{"compound": "rhombohedral Cr2O6SnSr", "space_group": "#146", "method": "r2SCAN+U", "S_vib(50 K) [J/(mol K)]": 8, "S_vib(100 K) [J/(mol K)]": 36, "S_vib(200 K) [J/(mol K)]": 108, "S_vib(298 K) [J/(mol K)]": 176, "S_vib(600 K) [J/(mol K)]": 325, "S_vib(1000 K) [J/(mol K)]": 447}
{"compound": "monoclinic MgO20V8", "space_group": "#6", "method": "r2SCAN+U+rVV10", "S_vib(50 K) [J/(mol K)]": 35, "S_vib(100 K) [J/(mol K)]": 128, "S_vib(200 K) [J/(mol K)]": 339, "S_vib(298 K) [J/(mol K)]": 522, "S_vib(600 K) [J/(mol K)]": 937, "S_vib(1000 K) [J/(mol K)]": 1282}
{"compound": "tetragonal BeCa2O7Si2", "space_group": "#113", "method": "r²SCAN", "S_vib(50 K) [J/(mol K)]": 7, "S_vib(100 K) [J/(mol K)]": 37, "S_vib(200 K) [J/(mol K)]": 110, "S_vib(298 K) [J/(mol K)]": 179, "S_vib(600 K) [J/(mol K)]": 341, "S_vib(1000 K) [J/(mol K)]": 480}
{"compound": "H-type La2Si2O7", "space_group": "P-1", "method": "r²SCAN", "S_vib(50 K) [J/(mol K)]": 15, "S_vib(100 K) [J/(mol K)]": 55, "S_vib(200 K) [J/(mol K)]": 138, "S_vib(298 K) [J/(mol K)]": 206, "S_vib(600 K) [J/(mol K)]": 360, "S_vib(1000 K) [J/(mol K)]": 490}
{"compound": "rhombohedral BiGaO3", "space_group": "#161", "method": "r²SCAN", "S_vib(50 K) [J/(mol K)]": 12.0, "S_vib(100 K) [J/(mol K)]": 34.5, "S_vib(200 K) [J/(mol K)]": 79.5, "S_vib(298 K) [J/(mol K)]": 116.5, "S_vib(600 K) [J/(mol K)]": 194.0, "S_vib(1000 K) [J/(mol K)]": 255.5}
{"compound": "monoclinic As4Fe", "space_group": "#12", "method": "r²SCAN", "S_vib(50 K) [J/(mol K)]": 8.0, "S_vib(100 K) [J/(mol K)]": 36.5, "S_vib(200 K) [J/(mol K)]": 95.5, "S_vib(298 K) [J/(mol K)]": 139.0, "S_vib(600 K) [J/(mol K)]": 222.0, "S_vib(1000 K) [J/(mol K)]": 285.0}
{"compound": "monoclinic BaMo2O9Te", "method": "r²SCAN", "S_vib(50 K) [J/(mol K)]": 32, "S_vib(100 K) [J/(mol K)]": 94, "S_vib(200 K) [J/(mol K)]": 204, "S_vib(298 K) [J/(mol K)]": 292, "S_vib(600 K) [J/(mol K)]": 484, "S_vib(1000 K) [J/(mol K)]": 640}
{"compound": "tetragonal F6Ni2Zn", "space_group": "#136", "method": "r2SCAN+U", "S_vib(50 K) [J/(mol K)]": 10.8, "S_vib(100 K) [J/(mol K)]": 47.7, "S_vib(200 K) [J/(mol K)]": 133.2, "S_vib(298 K) [J/(mol K)]": 203.4, "S_vib(600 K) [J/(mol K)]": 346.5, "S_vib(1000 K) [J/(mol K)]": 458.1}
{"compound": "orthorhombic PRu", "space_group": "#62", "method": "r²SCAN", "S_vib(50 K) [J/(mol K)]": 4.2, "S_vib(100 K) [J/(mol K)]": 14.4, "S_vib(200 K) [J/(mol K)]": 35.0, "S_vib(298 K) [J/(mol K)]": 51.4, "S_vib(600 K) [J/(mol K)]": 83.8, "S_vib(1000 K) [J/(mol K)]": 108.6}
{"compound": "monoclinic NiPtSi2", "space_group": "#11", "method": "r²SCAN", "S_vib(50 K) [J/(mol K)]": 8.0, "S_vib(100 K) [J/(mol K)]": 30.4, "S_vib(200 K) [J/(mol K)]": 74.8, "S_vib(298 K) [J/(mol K)]": 108.0, "S_vib(600 K) [J/(mol K)]": 173.6, "S_vib(1000 K) [J/(mol K)]": 223.6}
{"compound": "YSi3N5", "space_group": "P212121", "method": "r²SCAN", "S_vib(50 K) [J/(mol K)]": 5.4, "S_vib(100 K) [J/(mol K)]": 23.4, "S_vib(200 K) [J/(mol K)]": 69.3, "S_vib(298 K) [J/(mol K)]": 115.2, "S_vib(600 K) [J/(mol K)]": 229.5, "S_vib(1000 K) [J/(mol K)]": 332.1}
{"compound": "orthorhombic Mg2MoN4Sr", "space_group": "#31", "method": "r²SCAN", "S_vib(50 K) [J/(mol K)]": 9.6, "S_vib(100 K) [J/(mol K)]": 35.2, "S_vib(200 K) [J/(mol K)]": 94.4, "S_vib(298 K) [J/(mol K)]": 147.2, "S_vib(600 K) [J/(mol K)]": 264.8, "S_vib(1000 K) [J/(mol K)]": 360.8}